First-principles data

With r2SCAN shifted to the HSE06 gap + spin-orbit coupling, we obtain for Al3 F12 Na1 Tl2 (R-3m, #166) a real part of the refractive index at 589 nm with the electric field perpendicular to c of 1.57 and a c-axis refractive index at 589 nm of 1.56.
Calculations on As1 F1 S5 (P1, #1) with r2SCAN+rVV10 and r2SCAN (remark: signs depend on the cell's orientation) yield a piezoelectric stress constant (e21) of 0.01 C/m², a piezoelectric stress constant (e22) of -0.11 C/m², a piezoelectric stress constant (e23) of -0.02 C/m², a piezoelectric stress constant (e24) of -0.06 C/m², a piezoelectric stress constant (e25) of 0.01 C/m² and a piezoelectric stress constant (e26) of 0.06 C/m².
With vdW-DF3-opt2, we obtain for Tl2TeBr6 (P4/mnc) a formation energy from the elements of -0.61 eV per atom.
With r²SCAN, we obtain for the (211) facet of cesium magnesium bromide (Pm-3m, #221) a valence band maximum below the vacuum level of 7.22 eV.
Calculations on Ag2 Au4 Cd2 Sn1 (C2/m, #12) with HSE yield a density of states within about 0.4 eV of the Fermi energy of 0.275 states/eV per atom.
Calculations on Sc12Cu6Ga (Im-3) with r²SCAN yield an orbital-resolved DOS at EF for Sc 3d (eV⁻¹ per Sc atom) of 0.56, an orbital-resolved DOS at EF for Cu 3d (eV⁻¹ per Cu atom) of 0.072, an orbital-resolved DOS at EF for Ga 4s (eV⁻¹ per Ga atom) of 0.010 and an orbital-resolved DOS at EF for Ga 4p (eV⁻¹ per Ga atom) of 0.13.
Calculations on Ba1 Ga1 H1 Si1 (P3m1, #156) with r2SCAN shifted to the HSE06 gap yield a calculated absorption edge offset above Eg of 0.54 eV, an absorption threshold for vertical transitions at α = 10 μm⁻¹ of 1.70 eV, an absorption coefficient at 589 nm from direct transitions of 25 per μm and an ideal solar cell efficiency for a 0.5 μm thick absorber with direct absorption only of 17.6 %.
With r²SCAN, we obtain for the (001) surface of Na2Zn(OH)4 (P21/c) (ending in H (out of OH) over O, H, Na, O (out of OH) and Zn, from the bulk band edges) a valence band maximum below the vacuum level of 5.40 eV.
With HSE, we obtain for Pr on Cd's site in Cd3BeS4 (I-42m) (site 2a at 0 0 0) (remark: 4f levels left out) a (0/+1) thermodynamic transition level above the valence band edge of 2.67 eV and a (0/+1) thermodynamic transition level below the conduction band edge of 0.04 eV.
Calculations on GdMnSi (P4/nmm) with GGA-PBEsol yield an a of 3.905 Å, a lattice parameter c of 7.056 Å, a calculated density of 7.418 g/cc, a mean nearest-neighbor separation of 2.569 Å, a minimum distance from Si to its nearest neighbors of 2.395 Å and a distance from Si to its farthest first-shell neighbor of 2.395 Å. As measured, GdMnSi (P4/nmm) has a = 4.009, c = 7.183 Å (PbFCl type).
With r²SCAN, we obtain for Au12 Cu3 In1 (P4/mmm, #123) a reflectivity at 450 nm of 48 %, a reflectivity at 550 nm of 55 %, a reflectivity at 633 nm of 81 % and a reflectivity at 650 nm of 84 %.
Calculations on O3 Th1 V1 (Pnma, #62) with r2SCAN+U yield a volume per atom of 12.7 Å3/atom.
Calculations on Fe incorporated on the Al sublattice in Al17 N3 O21 (P1, #1) (Wyckoff site 1a, (x, y, z) = (0.0, 1.0, 0.51), atomic chemical potentials minimizing the defect formation energy) with r2SCAN with HSE06 band edges yield a charge-state 0 formation energy (EF at the VB maximum) of 2.45 eV, a charge-state -1 formation energy (EF at the VB maximum) of 5.13 eV and a charge-state -2 formation energy (EF at the VB maximum) of 10.70 eV.
Calculations on the delafossite PtCoO2(0001)/tetragonal SnO2(101) interface with r2SCAN+rVV10 yield a shortest film–substrate distance of 1.98 Å and an interface dipole (ID) of -1.81 eV.
With r2SCAN+rVV10, we obtain for Rb4SeS (P4/mmm) a calculated density of 3.12 g/cc, an energy relative to competing phases of 4 meV atom⁻¹ and an energy of cohesion of 2.76 eV per atom.
With HSE, we obtain for rock salt strontium sulfide a calculated energy band gap of 3.44 eV. Experiment gives it a band gap of 4.1 eV (298 K).